Formula  Space group  Method  Total spin moment [μB/formula unit]
rhombohedral manganese trifluoride  R-3m  r2SCAN+U  0.00